Computed values

Task: estimate the r²SCAN result for ordered LiMg$_{0.5}$Zn$_{0.5}$Ti$_{6}$N$_{8}$ (P4/mmm, No. 123).
Answer: cell volume V 297.6 Å³ and number of atoms in the cell 32

Q: What does PET-OMat-S (machine-learned potential) give for MgYAu$_{2}$ (P4/mmm, No. 123)?
A: The volume of the unit cell (4 atoms) is 83.78 Å³.

Task: estimate the GGA-PBEsol result for Ca$_{4}$Ag$_{4}$Bi$_{3}$Sb (I4mm, No. 107).
Answer: unit-cell volume (24 atoms) 614.4 Å³

Q: What does SevenNet-l3i5 (machine-learned potential) give for BaPbZr$_{2}$O$_{6}$ (Cm, No. 8)?
A: The unit-cell volume (20 atoms) is 307.0 Å³.

Q: What does r²SCAN give for Sr2Ca3Zn4 (P21/c)?
A: The unit cell volume is 543.8 Å³, the number of formula units Z is 2 and the volume per atom is 30.21 Å³.

Task: estimate the r²SCANh result for α-NaAlO$_{2}$ (R-3m, No. 166).
Answer: unit cell volume (hexagonal axes) 111.6 Å³ and number of formula units Z 3

Task: estimate the r²SCAN result for LiNbF6 (C2/m).
Answer: cell volume (Z = 2) 225.1 Å³

Task: estimate the r²SCAN+rVV10 result for RaHAt (P4/nmm).
Answer: conventional cell volume 193.8 Å³, number of atoms in the cell 6 and volume per atom 32.30 Å³

Q: What does r²SCAN give for PdAsH (P42/mmc)?
A: The volume of the conventional unit cell (6 atoms) is 84.42 Å³ and the volume per atom is 14.07 Å³.

Task: estimate the GGA-PBEsol result for rhombohedral GeSe.
Answer: unit cell volume (hexagonal axes) 131.4 Å³ and number of atoms in the cell 6

Q: What does SevenNet-0 (machine-learned potential) give for ZrOSe (P2$_{1}$3, No. 198)?
A: The unit cell volume (12 atoms) is 205.7 Å³.

Task: estimate the r²SCAN+U result for PbCo$_{2}$H$_{3}$O$_{2}$(PO$_{4}$)$_{2}$ (P-1, No. 2).
Answer: unit-cell volume (18 atoms) 182.5 Å³ and volume per atom 10.14 Å³

Q: What does BEEF-vdW give for LaLu2F3At6 (Cm)?
A: The volume of the conventional unit cell (Z = 2) is 799.6 Å³.

Task: estimate the HSE result for FeCo$_{3}$Ni$_{2}$Zn$_{2}$N$_{2}$ (Fmmm, No. 69).
Answer: conventional cell volume (40 atoms) 438.5 Å³

Task: estimate the rSCAN result for Sc$_{2}$TeN (P4/mmm, No. 123).
Answer: cell volume 76.10 Å³ and number of atoms in the cell 4

Q: What does r²SCAN give for Ca2GaPN4 (I-4)?
A: The volume of the unit cell (16 atoms) is 198.1 Å³ and the volume per atom is 12.38 Å³.